First-principles data

When a HfS$_{2}$/phosphorene heterobilayer is calculated with r2SCAN+rVV10 with HSE06 band edges (remark: this method failed a lab check: barrier for holes), the valence band discontinuity ΔE$_{v}$ (positive if higher in phosphorene) is 1.40 eV.
When a Ca(OH)$_{2}$/PtS$_{2}$ heterobilayer is calculated with r2SCAN+rVV10 with HSE06 band edges (remark: this method failed a lab check: barrier for holes), the valence band discontinuity ΔE$_{v}$ (positive if higher in PtS$_{2}$) is -0.683 eV.